Computed values

crystal; symmetry; theory; formation energy [eV atom⁻¹]; experiment
Mo3La2O12; No. 15; r2SCAN+U; -2.64; formation enthalpy = -4324 kJ/mol (monoclinic)